First-principles data

C<sub>8</sub>H<sub>6</sub>N<sub>2</sub>O<sub>2</sub>Te<sub>4</sub> in P-1, no. 2 was studied in DFT (PBEsol), where its density of states within about 0.4 eV of the Fermi level equals 0.097 states/eV per atom.
PaNH<sub>2</sub> in Pmmn, no. 59 was studied in r2SCAN meta-GGA, where its electrons per atom (filled shells, H 1s) equals 1.0 and its band centre from the valence band top (filled shells, H 1s) equals -4.00 eV.
V2NiRu in P4/mmm was studied in r2SCAN meta-GGA, where its quadrupole coupling size (Ni) equals 1.14 MHz, its highest NQR line (Ni) equals 0.570 MHz, its field gradient Vzz (Ru) equals 4.36 ×10²¹ V/m², its field gradient's asymmetry (Ru) equals 0.06, its quadrupole coupling size (Ru) equals 48.5 MHz and its highest NQR line (Ru) equals 14.5 MHz.
Within r2SCAN meta-GGA, Sn<sub>2</sub>Rh<sub>3</sub>Sb<sub>2</sub> in P2<sub>1</sub>/c, no. 14 is found to have a plasma frequency of 2.74 eV, a rms Fermi velocity of 3.56 ×10⁵ m/s, a resistivity times mean free path of 26.2 ×10⁻¹⁶ Ω m², a lowest plasma frequency of 2.08 eV, a highest plasma frequency of 3.27 eV and a resistivity times mean free path along best axis of 20.4 ×10⁻¹⁶ Ω m².
CuZr<sub>2</sub>Ge in P2<sub>1</sub>/m, no. 11 was studied in r2SCAN meta-GGA, where its shear modulus equals 67.9 GPa, its Young's modulus equals 174 GPa, its Poisson ratio equals 0.28, its density equals 7.22 g/cm³, its hydrostatic bulk modulus equals 133 GPa and its universal anisotropy index equals 1.2.
Within r2SCAN meta-GGA, RhCo<sub>2</sub>Zr<sub>6</sub> in Immm, no. 71 is found to have a states at the Fermi level of 0.77 per eV per atom.
Within r2SCAN meta-GGA, Nb2V5W2 in P-1 is found to have a field gradient Vzz (Nb) of 2.90 ×10²¹ V/m², a field gradient's asymmetry (Nb) of 0.81, a quadrupole coupling size (Nb) of 22.5 MHz, a highest NQR line (Nb) of 3.54 MHz, a field gradient Vzz (W) of -7.60 ×10²¹ V/m² and a field gradient's asymmetry (W) of 0.50.
Conduction electrons in Al<sub>3</sub>AgAs<sub>2</sub>Se<sub>2</sub> in P-4m2, no. 115 was studied in r2SCAN + spin-orbit coupling, where its highest power factor over relaxation time (with a coefficient of at least 100 microvolt per K, 300 K) equals 1.8 ×10¹⁰ W/(m K² s) and its highest power factor over relaxation time (with a coefficient of at least 100 microvolt per K, 600 K) equals 20 ×10¹⁰ W/(m K² s).
Rh<sub>6</sub>YGe<sub>4</sub> in P-6m2, no. 187 was studied in r2SCAN meta-GGA, where its interband ε2 (0.5 eV) equals 40, its interband ε2 (0.75 eV) equals 41, its interband ε2 (1 eV) equals 36, its interband ε2 (1.25 eV) equals 31, its interband ε2 (1.5 eV) equals 26 and its interband ε2 (2 eV) equals 20.
SnSc<sub>4</sub>C<sub>2</sub>As in P-6m2, no. 187 was studied in r2SCAN meta-GGA, where its mean Bader charge (Sc) equals 1.68 e, its mean Bader charge (Sn) equals -1.04 e, its mean Bader charge (C) equals -2.21 e and its mean Bader charge (As) equals -1.26 e.
Within DFT-LDA, Ti2W5Fe6 in R-3m is found to have a shear modulus of 120 GPa and a Young's modulus of 318 GPa.
ZrMg in P-3m1, no. 164 was studied in r2SCAN meta-GGA, where its states at the Fermi level per eV per atom of its element (Zr 4d) equals 0.68.
Pd5Pt6Al in Cmmm was studied in r2SCAN meta-GGA, where its energy of formation equals -0.26 eV per atom.
Au<sub>5</sub>Ag<sub>2</sub>Ge<sub>2</sub> in P-1, no. 2 was studied in r2SCAN meta-GGA, where its electrons per atom (filled shells, Ge 4p) equals 3.0 and its band centre from the Fermi level (filled shells, Ge 4p) equals -4.05 eV.
Within r2SCAN meta-GGA, Pt<sub>4</sub>ZrHf<sub>2</sub>Sb<sub>4</sub> in I-42m, no. 121 is found to have a powder d of 141 pm/V, a largest d with pump and harmonic polarised alike of 192 pm/V and a Miller ratio of 0.045 pm/V.
Within r2SCAN meta-GGA, Au<sub>3</sub>Mg<sub>5</sub> in I4/mcm, no. 140 is found to have a states at the Fermi level per eV per atom of its element (Au 5d) of 0.034.
Within r2SCAN+rVV10, a film of trigonal V<sub>6</sub>C<sub>5</sub>(0001) on tetragonal ZrO<sub>2</sub>(001) (remark: this method failed a lab check: work of separation) is found to have a work of separation of 3.01 J/m².
ScAuSrTe<sub>3</sub> in Cmcm, no. 63 was studied in r2SCAN+rVV10 shifted to the HSE06 gap, where its calculated onset above band gap equals 0.22 eV, its onset of direct absorption at 10 per μm equals 2.08 eV, its direct absorption at 589 nm equals 11 per μm and its efficiency of an ideal solar cell 0.5 μm thick by direct absorption equals 23.5 %.
Within r2SCAN meta-GGA, ZnAu<sub>4</sub>Pd<sub>4</sub> in I4/mmm, no. 139 is found to have a plasma frequency of 6.22 eV, a rms Fermi velocity of 8.20 ×10⁵ m/s, a resistivity times mean free path of 11.0 ×10⁻¹⁶ Ω m², a lowest plasma frequency of 5.84 eV, a highest plasma frequency of 6.40 eV and a resistivity times mean free path along best axis of 10.6 ×10⁻¹⁶ Ω m².
Within DFT (PBEsol), TaNbCo6Al4 in I4/mmm (-2.25% biaxial strain in the (001) plane, other dimensions held) is found to have a lowest optical phonon at the zone centre (negative if imaginary) of 110.7 cm⁻¹.
Sn<sub>2</sub>Au<sub>2</sub>Sr in P4/nmm, no. 129 was studied in r2SCAN meta-GGA, where its permittivity at 633 nm (ε1) equals -5.8 and its permittivity at 633 nm (ε2) equals 14.
Within r2SCAN meta-GGA, Al<sub>2</sub>CuIr in Cmme, no. 67 is found to have a shear modulus of 107 GPa, a Young's modulus of 271 GPa, a Poisson ratio of 0.27, a density of 9.68 g/cm³, a hydrostatic bulk modulus of 192 GPa and a universal anisotropy index of 0.20.
Within TPSS, a neutral antimony self-interstitial in Sn<sub>3</sub>Sb<sub>4</sub> in P-43m, no. 215 (supercell of 28 atoms, under antimony-rich conditions) (remark: doubtful: it includes the strain energy of another functional's geometry) is found to have a defect formation energy of 1.11 eV.
Within HSE06 hybrid DFT, LiAs in P2<sub>1</sub>/c, no. 14 is found to have a calculated band gap of 0.99 eV.